Calculations on AuAsTe(010) (Cm) (slab thickness = 6.0 Å) with DFT (LDA) yield an electronic density of states near the Fermi level (within about 0.2 eV) of 0.100 states/eV per atom.